Computed values

At the SG4 level, the Cd-Rh-In compound CdRh<sub>2</sub>In (space group Fm-3m, #225) shows a volume of 16 Å³ per atom.